DFT (r2SCAN) predicts that the Y-Rh-In compound YRh2In (space group P4/mmm) has a magnitude of the In quadrupole coupling constant of 82.0 MHz and a highest ν_NQR(In) of 13.7 MHz. DFT (r2SCAN) predicts that the Y-Ni-Al compound Y10NiAl3 (space group P63/mmc) has a magnitude of the Al quadrupole coupling constant of 4.75 MHz and a highest ν_NQR(Al) of 1.27 MHz.